CuBaLiS2 [Fddd] was studied in r²SCAN, where its total spin moment per formula unit equals 0.00 μB.
WV2O8 [Pmmn] was studied in r²SCAN+U, where its total spin moment per formula unit equals 0.00 μB.
Hf4SiN2 [Cmcm] was studied in r²SCAN, where its total spin moment per formula unit equals 0.00 μB.
Within r²SCAN, Ag5B3 [I4/mcm] is found to have a total spin moment per formula unit of 0.00 μB.
PtRhCo2 [R-3m] was studied in GGA-PBEsol (remark: doubtful; another spin order may be lower), where its total spin moment per formula unit equals 4.40 μB.
Gd2Zn2O5 [Pbcn] was studied in r²SCAN, where its total spin moment per formula unit equals 0.00 μB.
CdZnMn4O8 [F222] was studied in RPBE, where its total spin moment per formula unit equals 0.00 μB.
Within r²SCAN+rVV10, CsBaBr3 [R3c] is found to have a total spin moment per formula unit of 0.00 μB.
Within r²SCANh, AuYO2 [R-3m] is found to have a total spin moment per formula unit of 0.00 μB.
Within HSE, NiZrO3 [R-3] (remark: other calculations of this phase find no net moment) is found to have a total spin moment per formula unit of 2.0 μB.
Within GGA-PBEsol, ZnFe6Si [P4/mmm] (remark: another spin order may be lower) is found to have a total spin moment per formula unit of 11.42 μB.
half-Heusler CoTiSb was studied in r²SCAN, where its total spin moment per formula unit equals 0.00 μB.